Calculated properties

Ti6O in P-31m, #162 / LDA / cell volume V 100.5 Å³ / number of formula units Z 1
Nowotny–Juza LiCdP / LDA / cell volume V (12 atoms) 212.1 Å³
MgZnSe2 in Cm, #8 / r²SCAN / cell volume V 587.6 Å³ / number of formula units Z 6
ordered InP0.75As0.25 in P-4m2, #115 / r²SCAN / cell volume V 211.2 Å³ / number of atoms in the cell 8